Calculated properties

Ti$_{5}$Mo$_{5}$Ge$_{3}$Si$_{3}$ in Cm
functional: DFT-r2SCAN
mean density of states in a window of roughly ±0.4 eV centred on E$_{F}$: 0.529 states/eV per atom

La$_{3}$CuSiS$_{7}$ in P6$_{3}$, absolute temperature 600 K
functional: DFT-r2SCAN
lattice contribution to the thermal conductivity parallel to a: 1.2 W/mK
LTC along the b-axis: 1.2 W/mK
κ$_{ph}$ ∥ c: 1.7 W/mK

Ba$_{4}$PBiO in I4mm
functional: vdW-DF-cx
elastic-constant Debye temperature T$_{D}$: 186.7 K

melt-quenched amorphous SnGeSbTe (atomic ratio Sn:Ge:Sb:Te = 5:50:15:30)
functional: r2SCAN+rVV10
remark: a learned potential made the glass; its conductivities tend to be high
300 K min. thermal conductivity (Cahill-Pohl): 0.36 W/mK
high-temperature limit of the Cahill-Pohl minimum thermal conductivity: 0.37 W/mK
P-wave velocity V$_{P}$: 2.98 km s⁻¹
transverse sound speed c$_{T}$: 1.68 km s⁻¹

Zr3O in R32, at 600 K
functional: DFT-r2SCAN
frequency below which phonons contribute 50% of κ$_{L}$: 82 cm⁻¹
frequency below which phonons contribute 90% of κ$_{L}$: 145 cm⁻¹

Ca$_{2}$MgRu$_{2}$ in Immm
functional: DFT-r2SCAN
average Bader charge of Ca: 1.29 e
average Bader charge of Mg: 1.32 e
average Bader charge of Ru: -1.95 e

Y$_{2}$Ni$_{4}$AlGe$_{3}$ in P-4m2, [100] axis strained uniaxially by +3%
functional: HISS
mean density of states in a window of roughly ±0.2 eV centred on E$_{F}$: 0.413 states/eV per atom

In0.25Al0.1875Ga0.5625As/In0.4375Al0.1875Ga0.375As on GaAs(001)
functional: HSE06 + SOC
conduction band offset E$_{c}$(second layer) − E$_{c}$(first layer): -0.145 eV
valence band offset E$_{v}$(first layer) − E$_{v}$(second layer): -0.0458 eV
computed band gap of the first layer: 1.26 eV
computed band gap of the second layer: 1.07 eV

NaEr(PO$_{4}$)F in C2/m, absolute temperature 300 K
functional: DFT-r2SCAN
median free path ℓ of the phonons that carry heat: 12 nm
median phonon group velocity (heat-carrying modes): 3.2 km s⁻¹
median heat-carrier lifetime: 3.4 ps

Zr$_{4}$O$_{5}$N$_{2}$ in P1
functional: r2SCAN + SOC
spin-splitting energy ΔE (VB): 4 meV
valence-band spin-splitting constant: 0.07 eV Å
conduction-band spin splitting: 0.00 meV

Ba$_{2}$V$_{2}$Te$_{2}$O$_{11}$ in P2$_{1}$/m
functional: BLYP
ΔH$_{f}$: -2.27 eV atom⁻¹

C$_{15}$H$_{11}$NOS$_{2}$ in P-1
functional: r2SCAN+rVV10
bulk modulus B$_{0}$: 11 GPa

Mn$_{2}$CoSi in I4/mmm
functional: DFT-r2SCAN
NN Co–Si separation: 2.40 Å
NN Mn–Co separation: 2.44 Å
shortest Mn–Mn distance: 2.48 Å

KPuBr$_{4}$ in C2/m
functional: r2SCAN+rVV10
effective hole mass parallel to b: 26 mₑ

yavapaiite-type BaGe(PO$_{4}$)$_{2}$, Al dopant on a Ge site
functional: r2SCAN with HSE06 band edges
remark: further charges may be stable
no. of unpaired electrons for defect charge 0: 1
no. of unpaired electrons for defect charge -1: 0.00

NbOCl2 in C2/m
functional: rev-vdW-DF2
mean atomic volume: 20.1 Å3/atom

Cu2HgSnSTe2Se in Cm
functional: PET-OMat-S (machine-learned potential)
minimum optical phonon frequency ω$_{min}$ at the Γ point (imaginary modes negative): 32.10 cm⁻¹

NbInS$_{2}$, (11-20)-oriented slab, t ≈ 8 Å, outermost Nb atoms replaced with Sb
functional: DFT-HSE06
mean density of states in a window of roughly ±0.2 eV centred on E$_{F}$: 0.066 states/eV per atom

U$_{2}$H$_{2}$IBr$_{3}$ in P3m1
functional: DFT-HSE06
computed band-gap energy: 2.24 eV

BiRhO3 in Pnma
functional: DFT-r2SCAN
magnetic moment: 0.00 Bohr magnetons per atom

TiRh$_{5}$ in Cmmm
functional: DFT-r2SCAN
imaginary part of the interband dielectric function at 3 eV: 27
imaginary part of the interband dielectric function at 5 eV: 5.7

(211)-oriented sulvanite-type copper vanadium telluride surface in P-43m
functional: DFT-r2SCAN
remark: may be polar
surface energy per unit area: 0.55 J m-2

Rb$_{6}$HgS$_{4}$ in P6$_{3}$mc
functional: r2SCAN+rVV10
vibrational free energy F$_{vib}$ at T = 50 K: 19 meV per atom
vibrational free energy F$_{vib}$ at T = 100 K: 11 meV per atom
vibrational free energy F$_{vib}$ at T = 200 K: -19 meV per atom
vibrational free energy F$_{vib}$ at T = 298 K: -61 meV per atom
vibrational free energy F$_{vib}$ at T = 600 K: -233 meV per atom
vibrational free energy F$_{vib}$ at T = 1000 K: -521 meV per atom

Ca$_{4}$Au$_{3}$ in R-3m
functional: DFT-r2SCAN
Ca 3d partial density of states at the Fermi level per eV per Ca atom: 0.86
Au 5d partial density of states at the Fermi level per eV per Au atom: 0.040